ZnS (space group Cmc21) | DFT-LDA | unit-cell volume (8 atoms): 149.7 Å³
cubic Mg2Si | PET-OMAD-S (machine-learned potential) | cell volume V (Z = 4): 252.7 Å³ | volume per atom: 21.06 Å³
SrCoS2O8 (space group No. 12) | r2SCAN meta-GGA | unit-cell volume: 311.9 Å³ | number of atoms in the cell: 24
Hf6Co2N (space group No. 14) | r2SCAN meta-GGA | conventional cell volume (18 atoms): 311.9 Å³ | volume per atom: 17.33 Å³
Sr3Lu4O9 (space group No. 155) | r²SCAN+D3(BJ)-ATM | volume of the conventional unit cell (hexagonal axes): 729.8 Å³ | number of atoms in the cell: 48
ZrSnTe4 (space group P2/m) | DFT-LDA | volume of the unit cell: 181.7 Å³ | number of formula units Z: 1 | volume per atom: 30.29 Å³
Ca2IrAl (space group R3m) | r²SCAN+rVV10 | cell volume (hexagonal axes, Z = 3): 340.2 Å³
RuFeSi4 (space group No. 123) | PET-OMat-S (machine-learned potential) | unit cell volume (6 atoms): 84.26 Å³
Zr2Co2BiSb (space group No. 160) | GGA-PBEsol | volume of the conventional unit cell (hexagonal axes): 336.7 Å³ | number of atoms in the cell: 18 | volume per atom: 18.70 Å³
C6Cl2N2S4 (space group No. 14) | PET-MAD-S 1.6+D3(BJ) (machine-learned potential) | unit cell volume (28 atoms): 461.0 Å³
MgPdF6 (space group P-31c) | r2SCAN meta-GGA | unit-cell volume (Z = 2): 187.0 Å³
YSc2Ga2N5 (space group No. 107) | PET-MAD-S 1.6 (machine-learned potential) | volume of the unit cell (20 atoms): 231.9 Å³